Simulation summary

trigonal boria-type B₂O₃(011̄1)/Al(111) interface | r²SCAN+rVV10 (remark: this method failed its lab check) | work of separation 0.23 J/m² | Wad (capped at 2γ_metal) 0.23 J/m² | contact angle 141 deg
ZrSe (#129) | GFN1-xTB (tight binding) (remark: doubtful: it relaxed to a cell whose proportions differ from the given one's by over 8%) | mean atomic volume 22.3 A^3/atom
Sr₃Ga₃Al₂ (#63) | r²SCAN | ħω_p (intraband, unscreened) 2.58 eV | lowest bare plasma energy over all polarisations 1.67 eV | lowest plasmon frequency 12.06 eV | total solar absorptance of an opaque surface 45 % | luminous transmittance of a 10 nm thick film 19 % | spectral extent of optical hyperbolicity 0.00 eV
NaMn₂VF₈ (#65) | r²SCAN+U | mean atomic volume 13.0 A^3/atom
full-Heusler Fe₂NbAl | r²SCAN | theoretical V(∂Eg^dir/∂V) 2.59 eV | bulk modulus of elasticity 227 GPa
Hf₂MnSe₄ (#12) | PBEsol+DMFT | maximum PM-phase persistent d-shell moment 3.952 μ_B | max. instantaneous d moment 4.024 μ_B
Mn₂O(PO₄) (#15) | r²SCAN+U | mean net atomic charge of Mn from Bader analysis 1.73 e | mean net atomic charge of P from Bader analysis 3.88 e | mean net atomic charge of O from Bader analysis -1.47 e
MgMnB₄ (#55) | r²SCAN | largest spin magnetic moment in an atom-centered sphere 1.71 μ_B | energy by which the best altermagnetic configuration is favored over the best non-altermagnetic one -20 meV per magnetic atom
IrSbS (#29) | r²SCAN + spin-orbit coupling | valence-band spin splitting 89 meV | energy separation of the spin-split conduction bands 11 meV | conduction band spin splitting parameter αc 0.25 eV Å
Hg2C2S3I4 (P21/c) | r²SCAN+rVV10 | theoretical direct band gap with SOC 1.79 eV
VCr₂Mn (#216), (110) surface, 6.0 Å thick layer | rMS-RPBEl (remark: doubtful: it includes the strain energy of another functional's geometry) | specific surface energy 3.34 J/m²
Sr₃Ag₂ (#148), (0001) surface, terminated by 3 Sr over 3 Ag | r²SCAN | work function Φ 2.64 eV
Hf₃CAs (#63) | r²SCAN | electronic DOS at the Fermi energy 0.36 per eV per atom
BaGa₄Se₇ (#7) | r²SCAN+rVV10 | energy above the convex hull 2 meV/atom | cohesive energy 3.80 eV atom⁻¹ | ρ 5.12 g cm⁻³
YCo6P4 (P-6m2) | r²SCAN | net magnetic moment μ 0.00 μ_B/atom
Sr2MgAu3Ge4 (P-4m2) | r²SCAN | mean net atomic charge of Sr from Bader analysis 1.43 e | mean net atomic charge of Mg from Bader analysis 1.55 e | mean net atomic charge of Au from Bader analysis -1.01 e | mean net atomic charge of Ge from Bader analysis -0.34 e
Rb2LiGaBi2 (Ibam) | r²SCAN+rVV10 | enthalpy of formation -0.50 eV atom⁻¹
LaMgPt₂Ga (#119) | r²SCAN | La-5d N(EF) per eV per La atom 0.76 | La-4f N(EF) per eV per La atom 0.11 | Pt-5d N(EF) per eV per Pt atom 0.22 | Ga-4s N(EF) per eV per Ga atom 0.095 | Ga-4p N(EF) per eV per Ga atom 0.60
Ba3Zr2O7 (I4/mmm) | r²SCAN | B0 130 GPa
chalcopyrite BeSiN₂ (#122), P = 5 GPa | HLE17 | theoretical lowest direct bandgap 4.726 eV
EuGdCuS₃ (#63), Gd-155 Mossbauer data | r²SCAN | Gd isomer shift relative to the SmPd₃ source 0.55 mm/s | gadolinium nuclear quadrupole coupling e²Qq 1.41 mm/s | EFG Vzz (Gd) 3.20 ×10²¹ V/m² | Gd quadrupolar asymmetry parameter ηQ 0.56
glassy Al₀.₈₅Nb₀.₁₅O₁.₆₅ | r²SCAN with HSE06's shift (remark: a learned potential made the glass) | theoretical Tauc gap 4.559 eV | refractive index at 633 nm 1.811
Li₂SrTe₂ (#164) | PET-OMat-S (machine-learned potential) | B0 29 GPa
Ca2Pd2Sn (Immm) | r²SCAN | theoretical SOC-corrected band gap 0.00 eV